Computed values

vanadia (V2O5) in No. 2 | r2SCAN | electron effective mass me* at 23° to [1−10] 1.9 m₀ | me* at 20° from the ab-plane normal 2.6 m₀ | electron effective mass me* at 14° to [110] 8.3 m₀
Lu1 O6 Os1 Sr2 in No. 14 | r2SCAN | effective mass of electrons along the crystallographic b axis 0.54 m₀ | electron effective mass along the a axis 0.64 m₀
La6 O12 Rh1 in No. 148 | r2SCAN | in-plane electron effective mass m*ab 10 m₀ | electron effective mass along c 4.7 m₀
Gd1 O9 Ta3 in No. 2 | r2SCAN | electron effective mass me* at 3° to [1−11] 0.46 m₀ | electron mass 15° off the a-axis 0.49 m₀ | electron effective mass me* at 21° to [011] 5.6 m₀
LaYCo2O6 in Pmc21 | r2SCAN+U | electron effective mass along the a axis 1.1 m₀ | effective mass of electrons along the crystallographic b axis 1.1 m₀ | electron effective mass along c 1.2 m₀
Ag1 Cl8 Co2 Cs3 in No. 164 | r2SCAN+U+rVV10 | in-plane electron effective mass m*ab 7.0 m₀ | electron effective mass along c 12 m₀
Cl18 Lu1 Nb6 in No. 148 | r2SCAN+rVV10 | in-plane electron effective mass m*ab 43 m₀ | electron effective mass along c 13 m₀
Ga1 Na1 O6 Pb2 in No. 146 | r2SCAN | in-plane electron effective mass m*ab 0.26 m₀ | electron effective mass along c 0.28 m₀
O6 Sr1 Ta1 U1 in No. 163 | r2SCAN+U | in-plane electron effective mass m*ab 8.1 m₀
In3 Na4 S8 Sc1 in No. 166 | r2SCAN | in-plane electron effective mass m*ab 0.38 m₀ | electron effective mass along c 1.3 m₀
Ag4CdSi2S7 in Cc | r2SCAN | electron effective mass me* at 9° to [101] 0.20 m₀ | electron effective mass me* at 18° to [10−1] 0.27 m₀ | effective mass of electrons along the crystallographic b axis 0.28 m₀
Br6 Cs2 Tl1 Y1 in No. 14 | r2SCAN+rVV10 | effective mass of electrons along the crystallographic b axis 0.57 m₀ | electron mass 10° off the a-axis 1.0 m₀ | me* at 10° from the ab-plane normal 2.1 m₀
NaZn2(SO3)2(OH)·H2O in P-1 | r2SCAN+rVV10 | effective electron mass along a direction 17° from [010] 2.3 m₀ | electron effective mass me* at 29° to [10−1] 3.8 m₀ | electron effective mass me* at 12° to [101] 4.9 m₀
C17H18N2OS in No. 2 | r2SCAN+rVV10 | electron effective mass me* at 9° to [110] 2.7 m₀ | electron effective mass me* at 4° to [1−10] 7.8 m₀
anglesite (lead sulphate) in No. 62 | r2SCAN | electron effective mass along the a axis 0.62 m₀ | electron effective mass along c 0.89 m₀ | effective mass of electrons along the crystallographic b axis 1.1 m₀
Fr1 Np1 Se2 in No. 194 | r2SCAN+rVV10 | in-plane electron effective mass m*ab 0.43 m₀ | electron effective mass along c 1.2 m₀